DFT results

monoclinic CrMgNa2O4 (Pc); r2SCAN+U, for one domain at 0 K; abs(d33): 24.7 pC/N